| Crystal | Symmetry | Method | Result |
|---|---|---|---|
| In1 La1 Rh2 | P6$_{3}$/mmc, hexagonal | r2SCAN meta-GGA | main component V$_{zz}$ of the EFG tensor at In 13.0 ×10²¹ V/m²; quadrupole asymmetry parameter for indium 0.00; magnitude of C$_{Q}$(In) 243 MHz; highest nuclear quadrupole resonance frequency of indium 40.6 MHz |
| Al7 Ce2 Cu2 La1 | R-3m, rhombohedral | r2SCAN meta-GGA | main component V$_{zz}$ of the EFG tensor at La 8.37 ×10²¹ V/m²; quadrupole asymmetry parameter for lanthanum 0.01; magnitude of C$_{Q}$(La) 41.7 MHz; highest nuclear quadrupole resonance frequency of lanthanum 8.93 MHz; main component V$_{zz}$ of the EFG tensor at Cu -0.88 ×10²¹ V/m²; quadrupole asymmetry parameter for copper 0.06 |